Simulation summary

Compound; Space group; System; Theory; Specific surface energy [J m⁻²]
Cu2InSe2S; Cc, no. 9; (33-1) face; r²SCAN; 0.48